Simulation summary

Formula  Space group  Theory  Remark  Result
orthorhombic InI  No. 63  revPBE  it relaxed far from the starting structure  volume of the conventional unit cell 503.8 Å³; number of atoms in the cell 8
orthorhombic BaGe$_{2}$  No. 65  DFT (PBEsol)  -  cell volume 164.9 Å³; number of atoms in the cell 6